r2SCAN run on AgCrHfS₄ in Imma, orthorhombic, T/K = 300 finished: median mean free path of heat carriers = 41 nm, median phonon group velocity (heat-carrying modes) = 2.2 km/s, median heat-carrier lifetime = 21 ps
r2SCAN run on YAuO3 in P21/m, at 300 K finished: median mean free path of heat carriers = 45 nm, median phonon group velocity (heat-carrying modes) = 2.8 km/s, median heat-carrier lifetime = 16 ps
r2SCAN run on Gd₃FeAlS₇ in P6₃, hexagonal, T/K = 300 finished: median mean free path of heat carriers = 12 nm, median phonon group velocity (heat-carrying modes) = 2.4 km/s, median heat-carrier lifetime = 3.9 ps
r2SCAN run on GaAlP₂ in P4̄m2, tetragonal, T/K = 600 finished: median mean free path of heat carriers = 120 nm, median phonon group velocity (heat-carrying modes) = 3.5 km/s, median heat-carrier lifetime = 28 ps
r2SCAN run on tricalcium silicate in P6₃mc, hexagonal, T/K = 600 finished: median mean free path of heat carriers = 5.9 nm, median phonon group velocity (heat-carrying modes) = 3.7 km/s, median heat-carrier lifetime = 1.5 ps
r2SCAN run on thortveitite-type indium disilicate, T/K = 300 finished: median mean free path of heat carriers = 57 nm, median phonon group velocity (heat-carrying modes) = 3.4 km/s, median heat-carrier lifetime = 14 ps
r2SCAN+U run on rhombohedral gadolinium chromium borate, T/K = 600 finished: median mean free path of heat carriers = 7.2 nm, median phonon group velocity (heat-carrying modes) = 2.9 km/s, median heat-carrier lifetime = 2.6 ps
r2SCAN run on MoO3 in Pc, at 600 K finished: median mean free path of heat carriers = 3.7 nm, median phonon group velocity (heat-carrying modes) = 2.9 km/s, median heat-carrier lifetime = 1.3 ps